Simulation summary

Task: estimate the r2SCAN+rVV10 result for La4N2Se3 (C2/c).
Answer: electron density of states mass 2.1 m_e, effective density of conduction states at 300 K 7.5e+19 per cm³, distance to the next conduction band 0.38 eV, hole mass 1.7 m_e, hole density of states mass 4.7 m_e and effective density of valence states at 300 K 2.6e+20 per cm³

Task: estimate the r2SCAN result for LiSb3O8 (P21/c).
Answer: electron density of states mass 0.35 m_e, effective density of conduction states at 300 K 5.1e+18 per cm³, distance to the next conduction band 1.77 eV, hole mass 1.7 m_e, hole density of states mass 1.7 m_e and effective density of valence states at 300 K 5.4e+19 per cm³